Formula; Space group; Theory; Remark; Result
AgAl₂; #164; r2SCAN; -; "energy above hull 4 meV/atom; cohesive energy 3.38 eV/atom; states at Fermi level 0.24 per eV per atom; unenhanced Sommerfeld coefficient 1.71 mJ/(mol K²); density 5.47 g/cm³"
half-Heusler ZrNiSn; F-43m; r2SCAN; -; "vibrational entropy (50 K) 6.3 J/(mol K); vibrational entropy (100 K) 27.3 J/(mol K); vibrational entropy (200 K) 66.6 J/(mol K); vibrational entropy (298 K) 93.6 J/(mol K); vibrational entropy (600 K) 144.3 J/(mol K); vibrational entropy (1000 K) 182.1 J/(mol K)"
FeSb₂; #140; PBEsol+DMFT; -; electronic heat capacity coefficient γ 64.35 mJ/(mol K²)
Pt₂Pd₂Mg; #71; PBEsol+DMFT; -; electronic heat capacity coefficient γ 8.820 mJ/(mol K²)
Ba₁₀Sb₄O₃; #139; r2SCAN+rVV10; -; "energy above hull 21 meV/atom; cohesive energy 4.28 eV/atom; states at Fermi level 0.42 per eV per atom; unenhanced Sommerfeld coefficient 16.7 mJ/(mol K²); density 5.65 g/cm³; formation energy with spin-orbit coupling -1.807 eV/atom"
La₃BiThO₄Te; #99; r2SCAN, harmonic, at constant volume; -; harmonic heat capacity at 298 K by r2SCAN 223 J/(mol K)
Mn₂VO₅; #15; r2SCAN, quasi-harmonic to first order, at constant pressure, with the electrons' part, if any; -; heat capacity at constant pressure at 300 K by r2SCAN 154.4 J/(mol K)
Au₂Al₃Si₅; #13; PET-MAD, harmonic, on a structure that the potential relaxed and DFT didn't; -; "ratio of the lowest phonon gap's upper edge to its lower (1 if there is no gap) by a learned potential 1; zero-point energy by a learned potential 47.9 meV per atom; vibrational entropy at 298 K by a learned potential 258 J/(mol K)"
Ta5Sb4; I4/m; r2SCAN, quasi-harmonic to first order, at constant pressure, with the electrons' part, if any; -; heat capacity at constant pressure at 300 K by r2SCAN 220.5 J/(mol K)
CoRh₄CuGa₂; #123; r2SCAN; -; "energy above hull 27 meV/atom; cohesive energy 4.91 eV/atom; states at Fermi level 0.46 per eV per atom; unenhanced Sommerfeld coefficient 8.64 mJ/(mol K²); density 10.66 g/cm³"
Mg₃Au₂In; #26; r2SCAN; -; "energy above hull 32 meV/atom; cohesive energy 2.85 eV/atom; states at Fermi level 0.27 per eV per atom; unenhanced Sommerfeld coefficient 3.84 mJ/(mol K²); density 8.22 g/cm³; formation energy with spin-orbit coupling -0.471 eV/atom"
amorphous Ge₀.₁As₀.₀₅Te₀.₈₅; -; r2SCAN+rVV10; a learned potential made the glass; "vibrational entropy at 300 K 6.00 k_B per atom; zero-point energy 18.1 meV/atom"
La₂AgSn; #123; r2SCAN; -; "energy above hull 91 meV/atom; cohesive energy 4.07 eV/atom; states at Fermi level 0.70 per eV per atom; unenhanced Sommerfeld coefficient 6.56 mJ/(mol K²); density 7.06 g/cm³; formation energy with spin-orbit coupling -0.574 eV/atom"
La₂IrPtZn; #129; r2SCAN; -; "energy above hull 68 meV/atom; cohesive energy 5.28 eV/atom; states at Fermi level 0.44 per eV per atom; unenhanced Sommerfeld coefficient 5.20 mJ/(mol K²); density 10.17 g/cm³; formation energy with spin-orbit coupling -0.811 eV/atom"
Y3RhAg; C2/m; r2SCAN; -; "energy above hull 64 meV/atom; cohesive energy 4.60 eV/atom; states at Fermi level 0.79 per eV per atom; unenhanced Sommerfeld coefficient 9.30 mJ/(mol K²); density 6.44 g/cm³"
PtGeSb; #14; r2SCAN; -; "energy above hull 0.0 meV/atom; cohesive energy 4.50 eV/atom; states at Fermi level 0.019 per eV per atom; unenhanced Sommerfeld coefficient 0.12 mJ/(mol K²); density 10.48 g/cm³; formation energy with spin-orbit coupling -0.451 eV/atom"
Ca₂Fe₄B₄ON; #65; PBEsol+DMFT; -; electronic heat capacity coefficient γ 60.41 mJ/(mol K²)
Ti6NiTe2; P-62m; r2SCAN; -; "energy above hull 0.0 meV/atom; cohesive energy 4.64 eV/atom; states at Fermi level 0.69 per eV per atom; unenhanced Sommerfeld coefficient 14.67 mJ/(mol K²); density 6.39 g/cm³; formation energy with spin-orbit coupling -0.486 eV/atom"
Cd4Te2SeS; I-42m; r2SCAN+rVV10; -; "vibrational entropy (50 K) 73.6 J/(mol K); vibrational entropy (100 K) 158.4 J/(mol K); vibrational entropy (200 K) 276.0 J/(mol K); vibrational entropy (298 K) 351.2 J/(mol K); vibrational entropy (600 K) 488.0 J/(mol K); vibrational entropy (1000 K) 588.8 J/(mol K)"
Nb₂WGe₂; #127; PBEsol+DMFT; -; electronic heat capacity coefficient γ 7.645 mJ/(mol K²)
YSc₂MgGa₄; #166; r2SCAN; -; "energy above hull 138 meV/atom; cohesive energy 3.66 eV/atom; states at Fermi level 0.50 per eV per atom; unenhanced Sommerfeld coefficient 9.44 mJ/(mol K²); density 5.07 g/cm³"
YNiHgGe₂; #119; PBEsol+DMFT; -; electronic heat capacity coefficient γ 3.500 mJ/(mol K²)
SrAg₂Zn; #63; r2SCAN; -; "energy above hull 26 meV/atom; cohesive energy 2.49 eV/atom; states at Fermi level 0.37 per eV per atom; unenhanced Sommerfeld coefficient 3.48 mJ/(mol K²); density 6.47 g/cm³"
W2RuAg; P4/mmm; PBEsol+DMFT; -; electronic heat capacity coefficient γ 5.940 mJ/(mol K²)